crystal  space group  method  result
beta-Y2NCl3  C2/m, #12  hybrid DFT (HSE06)  calculated least direct gap 3.76 eV; calculated band gap with spin-orbit coupling 3.10 eV
Ba2S3  I41md, #109  hybrid DFT (HSE06)  calculated band gap 2.57 eV